Simulation summary

With HISS, we obtain for AuInSe2 (space group R-3m) a unit cell volume (hexagonal axes, 12 atoms) of 264.0 Å³.

With r²SCAN+U, we obtain for Mo4(P4O13)(PO4)(P2O7) (space group P-1) a cell volume V (70 atoms) of 947.8 Å³.

With PET-MAD-S 1.6 (machine-learned potential), we obtain for RbIBr6 (space group R-3m) a cell volume (hexagonal axes, 24 atoms) of 940.5 Å³.

With r²SCAN, we obtain for LuMo2O7F (space group P2/c) a conventional cell volume (Z = 2) of 309.3 Å³.

Calculations on LuHI2 (space group R3m) with r²SCAN+D4 yield a volume of the conventional unit cell (hexagonal axes, 12 atoms) of 309.1 Å³.

Calculations on SrTl2P2 (space group P63/mmc) with PET-OMAD-S+D3(BJ) (machine-learned potential) yield a volume of the unit cell (10 atoms) of 260.1 Å³.

With PBE+D3, we obtain for β-tin Si (space group I41/amd) a unit-cell volume of 60.65 Å³, a number of atoms in the cell of 4 and a volume per atom of 15.16 Å³.

Calculations on LaUS3 (space group Pnma) with r²SCAN yield a volume of the unit cell of 480.8 Å³ and a number of formula units Z of 4.

Calculations on Pd2Cu (space group I4/mmm) with HSE yield a cell volume (6 atoms) of 84.01 Å³.

With LDA, we obtain for K5AgTe3 (space group P-62m) a unit cell volume (9 atoms) of 361.3 Å³.

With r²SCAN, we obtain for Pd2GeSi (space group P2_1/m) a unit cell volume of 123.8 Å³ and a number of formula units Z of 2.

Calculations on CaMgH4 (space group Cmc2_1) with r²SCAN yield a volume of the conventional unit cell (24 atoms) of 268.6 Å³.

Calculations on MnAlTi5TaO16 (space group P2) with r²SCAN+U yield a volume of the unit cell (Z = 1) of 242.2 Å³.

With GGA-PBE, we obtain for Mg5ZnSi2O10 (space group C2/m) a cell volume of 387.7 Å³ and a number of atoms in the cell of 36.

Calculations on vacancy-ordered double perovskite Rb2TiCl6 with GGA-PBEsol yield a unit cell volume (Z = 4) of 967.2 Å³.

Calculations on ZrNbGaC (space group P-6m2) with r²SCAN+SOC yield a unit cell volume (Z = 2) of 124.5 Å³ and a volume per atom of 15.56 Å³.